DFT results

BEEF-vdW predicts that CuInTeS [Cc] has a cell volume (16 atoms) of 429.0 Å³.
r²SCAN gives K2IrH2F8 [P21/c, no. 14] a cell volume of 368.2 Å³ and a number of atoms in the cell of 26.
MACE-MPA-0 (machine-learned potential) predicts that Si2Ge3C [Imm2, no. 44] has a cell volume (Z = 2) of 212.3 Å³.
PET-OMat-S (machine-learned potential) gives LaFe2Ge2 [I4/mmm, no. 139] a cell volume of 175.3 Å³ and a number of atoms in the cell of 10.
r²SCAN+rVV10 predicts that Na2AuInI6 [R3, no. 146] has a cell volume (hexagonal axes, Z = 3) of 1077 Å³.
PBE+D3(BJ) gives NbSbI [P3m1] a cell volume of 75.95 Å³, a number of atoms in the cell of 3 and a volume per atom of 25.32 Å³.
PET-OMat-S (machine-learned potential) predicts that Nb5Sn [P2/m, no. 10] has a cell volume of 112.6 Å³, a number of atoms in the cell of 6 and a volume per atom of 18.76 Å³.
r²SCAN+rVV10 gives BaAu2SnSb [I-4m2, no. 119] a cell volume of 263.5 Å³ and a number of formula units Z of 2.
r²SCAN gives PbN3Br [P21/m, no. 11] a cell volume (Z = 2) of 183.3 Å³.
r²SCAN gives SrAg2AlGe [Imm2, no. 44] a cell volume (10 atoms) of 217.2 Å³.
PET-OMat-S (machine-learned potential) gives MgZn5S4Se2 [P3m1, no. 156] a cell volume of 261.7 Å³ and a number of atoms in the cell of 12.
r²SCAN predicts that Nd3BiO6 [R-3, no. 148] has a cell volume (hexagonal axes, 60 atoms) of 1036 Å³.
MACE-MPA-0 (machine-learned potential) gives Nb2Cr2CN [P21/m, no. 11] a cell volume (12 atoms) of 138.4 Å³.
r²SCAN predicts that half-Heusler MgCuBi has a cell volume of 257.3 Å³ and a number of formula units Z of 4.
r²SCAN+rVV10 predicts that K2Ti2As2H [I4/mmm, no. 139] has a cell volume (Z = 2) of 287.3 Å³ and a volume per atom of 20.52 Å³.
MS2 predicts that rubidium hexafluorozirconate [P-3m1, no. 164] has a cell volume of 156.3 Å³ and a number of formula units Z of 1.
SOGGA11 predicts that ZrW3Si2 [Fmm2, no. 42] has a cell volume of 377.5 Å³ and a number of formula units Z of 4.
GGA-PBEsol gives SnMgSSe [P-4m2, no. 115] a cell volume (Z = 2) of 234.7 Å³ and a volume per atom of 29.33 Å³.
PET-OMat-S (machine-learned potential) gives NbIrCo2 [Amm2, no. 38] a cell volume of 212.6 Å³ and a number of formula units Z of 4.
r²SCAN predicts that Sc4BS3 [Cmmm] has a cell volume of 274.8 Å³ and a number of atoms in the cell of 16.
SCAN gives WP2 [P63/mmc] a cell volume (6 atoms) of 98.21 Å³.
HSE predicts that Cs2SrSn2S4 [C2/m] has a cell volume (18 atoms) of 591.9 Å³ and a volume per atom of 32.88 Å³.
LAK gives Heusler TiCo2Al (remark: doubtful) a cell volume of 204.1 Å³ and a number of atoms in the cell of 16.
PBE+D3(BJ) gives SnReS3Se [P3m1, no. 156] a cell volume of 243.4 Å³, a number of formula units Z of 2 and a volume per atom of 20.29 Å³.
r²SCAN+rVV10 gives Na3Pb2PaTe6 [C2/m, no. 12] a cell volume of 784.1 Å³, a number of atoms in the cell of 24 and a volume per atom of 32.67 Å³.
r²SCAN predicts that Ba3Si5 [Cmcm, no. 63] has a cell volume (Z = 4) of 897.6 Å³.
MACE-MPA-0 (machine-learned potential) predicts that lithium niobate-type magnesium titanate has a cell volume (hexagonal axes, 30 atoms) of 317.9 Å³ and a volume per atom of 10.60 Å³.
r²SCAN gives La3Si3Sb [C2/m, no. 12] a cell volume of 3148 Å³ and a number of formula units Z of 16.
r²SCAN+U gives Ni7O8 [P4332, no. 212] a cell volume of 568.8 Å³, a number of formula units Z of 4 and a volume per atom of 9.480 Å³.
PET-OMat-S (machine-learned potential) gives InAlS3 [R3c, no. 161] a cell volume (hexagonal axes, Z = 6) of 597.8 Å³.
r²SCAN+rVV10 gives TaIrCo2 [P4/mmm, no. 123] a cell volume of 50.88 Å³ and a number of formula units Z of 1.
r²SCAN+D3(BJ) gives C9H7N3OTe [P-1, no. 2] a cell volume (42 atoms) of 462.4 Å³ and a volume per atom of 11.01 Å³.